DFT results

Ru$_{2}$Cu$_{4}$Si (space group Cmc2$_{1}$) / r2SCAN / unit-cell volume (Z = 20) 1702 Å³
Hf$_{3}$WO$_{8}$ (space group P$\bar{4}$m2) / PBE / unit-cell volume (12 atoms) 132.3 Å³
La$_{4}$AgZn$_{2}$Al (space group R$\bar{3}$m) / PET-MAD-S 1.6 (machine-learned potential) / unit-cell volume (hexagonal axes, 24 atoms) 648.8 Å³
Mo4RhPt3 (space group Amm2) / PBEsol / unit-cell volume 235.3 Å³ / number of formula units Z 2 / volume per atom 14.71 Å³
Rh5InAl4 (space group P4/mmm) / r2SCAN / unit-cell volume 138.7 Å³ / number of atoms in the cell 10
trititanium aluminide (space group Fmmm) / rev-vdW-DF2 / unit-cell volume (Z = 4) 262.3 Å³
LiSrScF$_{6}$ (space group P$\bar{3}$1c) / r2SCAN / unit-cell volume (18 atoms) 253.3 Å³
BeHg$_{4}$Se$_{5}$ (space group I$\bar{4}$) / PET-OMat-S (machine-learned potential) / unit-cell volume (20 atoms) 548.5 Å³ / volume per atom 27.42 Å³
Pt2Zn4GaSi (space group P-62m) / PET-MAD-S 1.6 (machine-learned potential) / unit-cell volume (24 atoms) 367.2 Å³
Hf2RhAl3 (space group R-3m) / r2SCAN / unit-cell volume (hexagonal axes) 299.6 Å³ / number of formula units Z 3
Mn$_{3}$Ir (space group P6$_{3}$/mmc) / PET-MAD-S 1.6 (machine-learned potential) / unit-cell volume 91.90 Å³ / number of atoms in the cell 8 / volume per atom 11.49 Å³
W$_{5}$Al (space group Cmmm) / r2SCAN / unit-cell volume (Z = 2) 188.4 Å³
SrBe$_{2}$P$_{2}$ (space group I4/mmm) / LAK / unit-cell volume 170.5 Å³ / number of formula units Z 2 / volume per atom 17.05 Å³
ThFeP (space group I4$_{1}$md) / r2SCAN / unit-cell volume 226.1 Å³ / number of formula units Z 4
CaCdO$_{2}$ (space group Pnma) / PBEsol / unit-cell volume (Z = 4) 214.9 Å³
K2LiScH6 (space group Fm-3m) / HSE06+D3 / unit-cell volume 517.2 Å³ / number of atoms in the cell 40
CoPtSi (space group P4/nmm) / r2SCAN / unit-cell volume (6 atoms) 75.50 Å³ / volume per atom 12.58 Å³
elemental silicon / r2SCAN / unit-cell volume (8 atoms) 161.0 Å³ / volume per atom 20.12 Å³
ZrPd$_{2}$Ga (space group P6$_{3}$/mmc) / PBEsol / unit-cell volume 133.7 Å³ / number of formula units Z 2
Sc3CoNiPt (space group I4/mmm) / r2SCAN (remark: doubtful) / unit-cell volume (24 atoms) 393.2 Å³
Ti4ZnC2S (space group P-6m2) / r2SCAN+SOC / unit-cell volume 105.0 Å³ / number of atoms in the cell 8 / volume per atom 13.12 Å³
AlNiO3 (space group R3c) / r2SCAN / unit-cell volume (hexagonal axes) 262.0 Å³ / number of atoms in the cell 30 / volume per atom 8.733 Å³
K$_{2}$CuAgHf$_{2}$O$_{6}$ (space group Amm2) / rev-vdW-DF2 / unit-cell volume 385.0 Å³ / number of formula units Z 2
ordered Mg$_{0.5}$Zn$_{0.5}$Te (space group Cm) / PBEsol / unit-cell volume (16 atoms) 488.4 Å³